## (11-20) YSeF surface (space group P6_3/mmc, #194), 3.9 Å film
GGA-PBEsol results
surface energy γ: 0.4 J/m2